Q: What does r²SCAN+rVV10 with HSE06 band edges give for a Pmmn CuTe(001) contact to I4/mmm Bi$_2$O$_2$Se(103), fit 2 (remark: this method failed a lab check: a barrier's change between two metals on one substrate)?
A: The electron barrier is 0.418 eV and the hole barrier is 0.530 eV.

Q: What does r²SCAN with HSE06 band edges give for Ni3Si on BeTe(110) (remark: this method failed its lab check)?
A: The electron barrier is 1.54 eV and the hole barrier is 0.86 eV.

Q: What does r²SCAN with HSE06 band edges give for the Ta$_2$Co/ZnO(0001) interface (remark: this method failed its lab check)?
A: The electron barrier is -1.07 eV and the hole barrier is 3.57 eV.

Task: estimate the r²SCAN+rVV10 with HSE06 band edges result for I41/amd Mo2N(001) on Pm-3m SrTiO3(100) (remark: this method failed a lab check: a barrier's change between two metals on one substrate).
Answer: electron barrier 0.200 eV and hole barrier 3.14 eV